Simulation summary

Ag2MgSiSe4 [I-42m] by HSEsol => unit cell volume 392.0 Å³, number of atoms in the cell 16
PdTiO2 [Pmm2] by r2SCAN+U => unit cell volume 403.5 Å³, number of formula units Z 8
β-GaS by PET-OMat-S+D3(BJ) (machine-learned potential) => cell volume V 170.6 Å³, number of formula units Z 4, volume per atom 21.33 Å³
Tl2Ba2O3 [R-3m] by r2SCAN => cell volume (hexagonal axes) 474.4 Å³, number of atoms in the cell 21